DFT results

We ran LDA on tetragonal MgCd$_{2}$S$_{2}$Se (I$\bar{4}$m2) and found that its unit cell volume (Z = 2) is 289.7 Å³ and its volume per atom is 24.14 Å³. When rhombohedral IGZO (R3m) is calculated with PBE, the cell volume (hexagonal axes) is 255.8 Å³ and the number of atoms in the cell is 21. When rhombohedral SbScSeTe$_{2}$ (R3m) is calculated with LDA, the unit cell volume (hexagonal axes) is 411.0 Å³ and the number of formula units Z is 3. We ran EAM (force field) on monoclinic Pd$_{4}$AgAu$_{2}$ (C2/m) and found that its unit cell volume (Z = 4) is 437.0 Å³.